DFT results

According to r2SCAN+SOC, tetragonal CsRbEu2Bi2 (P4mm, No. 99) has a spin magnetization of 0.59 T.